Computed values

## hexagonal nickel selenide [P6$_3$/mmc]
DFT-PBEsol results
B$_0$: 138 GPa

## zinc silicon nitride [P3m1], (0001) biaxial strain, ε = +2%
HSE06@PBE results
calculated smallest direct gap: 2.054 eV